Crystal & Space group & System & Theory & Result \\
\hline
BaMg2RhH8 & Pmmm & wavelength: 633, thickness: 10 & DFT-r2SCAN & CIELAB b* 7; CIE 1976 a,b chroma 27; solar absorptivity of a planar surface 59 %; daylight transmittance at a film thickness of 10 nm 91 %; bandwidth of hyperbolic dispersion 0.13 eV; difference in reflectivity between polarization directions at a wavelength of 633 nm 43 points \\
Li2Sc3O5 & C2/m & wavelength: 633, thickness: 200 & DFT-PBEsol & CIELAB b* 22; CIE 1976 a,b chroma 31; solar absorptivity of a planar surface 64 %; daylight transmittance at a film thickness of 200 nm 15 %; bandwidth of hyperbolic dispersion 0.41 eV; difference in reflectivity between polarization directions at a wavelength of 633 nm 47 points \\
Ac2BiPo & P4/mmm & wavelength: 633, thickness: 10 & DFT-r2SCAN & CIELAB b* -3; CIE 1976 a,b chroma 3; solar absorptivity of a planar surface 64 %; visible light transmittance of a 10 nm thick film 52 %; bandwidth of hyperbolic dispersion 0.00 eV \\
BaPd2Ge2 & I4/mmm & wavelength: 633, thickness: 10 & DFT-PBEsol & CIELAB b* 13; CIE 1976 a,b chroma 13; solar absorptivity of a planar surface 43 %; daylight transmittance at a film thickness of 10 nm 39 %; bandwidth of hyperbolic dispersion 0.00 eV; difference in reflectivity between polarization directions at a wavelength of 633 nm 1 points \\